First-principles data

| crystal | symmetry | method | result |
|---|---|---|---|
| Sn2Se3S | Pmn21 | r2SCAN+rVV10 | unit-cell volume (12 atoms) 307.3 Å³; volume per atom 25.61 Å³ |
| GeSi₅N₈ | Pm, No. 6 | PET-OMat-S+D3(BJ) (machine-learned potential) | unit-cell volume 150.6 Å³; number of formula units Z 1 |
| CuBiTeCl₂ | Cmcm, No. 63 | rev-vdW-DF2 | unit-cell volume (Z = 4) 512.8 Å³; volume per atom 25.64 Å³ |
| barium sulfide (Ba₆S₅) | C2/m, No. 12 | r2SCAN | unit-cell volume 798.5 Å³; number of atoms in the cell 22 |